According to DFT-r2SCAN, Ti3GeN2 [P6_3/mmc, #194] has a ρ (I ∥ a) at 300 K of 41 micro-ohm cm and a c-axis resistivity at 300 K of 48 micro-ohm cm.

According to DFT-PBEsol, AgPt4Fe3 [P4/mmm, #123] has a ρ (I ∥ a) at 300 K of 4.3 micro-ohm cm and a c-axis resistivity at 300 K of 7.7 micro-ohm cm.

At the DFT-r2SCAN level, YIrAl5 [P4/mmm] shows a ρ (I ∥ a) at 300 K of 9.8 micro-ohm cm and a c-axis resistivity at 300 K of 25 micro-ohm cm.

According to PBEsol with spin–orbit coupling, Nb5Sb4 [I4/m, #87] has a ρ (I ∥ a) at 300 K of 56 micro-ohm cm and a c-axis resistivity at 300 K of 37 micro-ohm cm.